Calculated properties

Formula  Space group  Theory  Result
LaYSc4  Cmcm  DFT-r2SCAN  mean Bader basin volume (La) 34.8 Å³; mean Bader basin volume (Y) 24.5 Å³; mean Bader basin volume (Sc) 27.2 Å³
CoRh5Ir6  Immm  DFT-r2SCAN  mean Bader basin volume (Co) 9.6 Å³; mean Bader basin volume (Rh) 13.0 Å³; mean Bader basin volume (Ir) 15.1 Å³
ScMgPdPt  F-43m  DFT-r2SCAN  mean Bader basin volume (Sc) 10.1 Å³; mean Bader basin volume (Mg) 5.5 Å³; mean Bader basin volume (Pd) 23.0 Å³; mean Bader basin volume (Pt) 28.2 Å³
Sc2MoPt9  P4/mmm  DFT-r2SCAN  mean Bader basin volume (Sc) 9.2 Å³; mean Bader basin volume (Mo) 12.2 Å³; mean Bader basin volume (Pt) 17.4 Å³
Rb3Cr2Cl7  I4/mmm  r2SCAN+U+rVV10  mean Bader basin volume (Rb) 27.2 Å³; mean Bader basin volume (Cr) 10.9 Å³; mean Bader basin volume (Cl) 29.8 Å³
LaCr6S8  R-3  DFT-r2SCAN  mean Bader basin volume (La) 21.9 Å³; mean Bader basin volume (Cr) 10.7 Å³; mean Bader basin volume (S) 24.0 Å³
La8RhGe5  I-4  DFT-r2SCAN  mean Bader basin volume (La) 24.8 Å³; mean Bader basin volume (Rh) 32.5 Å³; mean Bader basin volume (Ge) 35.3 Å³
BaTi2O5  C2  DFT-r2SCAN  mean Bader basin volume (Ba) 21.9 Å³; mean Bader basin volume (Ti) 7.1 Å³; mean Bader basin volume (O) 13.2 Å³
Y3Mn2Fe7  R-3m  DFT-r2SCAN  mean Bader basin volume (Y) 15.4 Å³; mean Bader basin volume (Mn) 15.5 Å³; mean Bader basin volume (Fe) 17.0 Å³
Ra2MnTaO6  I4/mmm  r2SCAN+U  mean Bader basin volume (Ra) 23.6 Å³; mean Bader basin volume (Mn) 8.6 Å³; mean Bader basin volume (Ta) 9.0 Å³; mean Bader basin volume (O) 12.8 Å³
Ca2ScGaSe5  Cmc2_1  DFT-r2SCAN  mean Bader basin volume (Ca) 14.4 Å³; mean Bader basin volume (Sc) 10.8 Å³; mean Bader basin volume (Ga) 13.6 Å³; mean Bader basin volume (Se) 32.8 Å³
eta-trimanganese dinitride  -  DFT-r2SCAN  mean Bader basin volume (Mn) 10.6 Å³; mean Bader basin volume (N) 10.6 Å³
NaAg5Cl8  I-4  r2SCAN+rVV10  mean Bader basin volume (Na) 8.9 Å³; mean Bader basin volume (Ag) 17.9 Å³; mean Bader basin volume (Cl) 24.9 Å³
Sc4MgRh2Ga  R-3m  DFT-r2SCAN  mean Bader basin volume (Sc) 11.7 Å³; mean Bader basin volume (Mg) 7.4 Å³; mean Bader basin volume (Rh) 34.2 Å³; mean Bader basin volume (Ga) 23.7 Å³
Y7ScO12  C2/c  DFT-r2SCAN  mean Bader basin volume (Y) 12.9 Å³; mean Bader basin volume (Sc) 8.9 Å³; mean Bader basin volume (O) 16.0 Å³
SrCaLa2Pt  P4/mmm  DFT-r2SCAN  mean Bader basin volume (Sr) 35.7 Å³; mean Bader basin volume (Ca) 19.7 Å³; mean Bader basin volume (La) 46.5 Å³; mean Bader basin volume (Pt) 48.2 Å³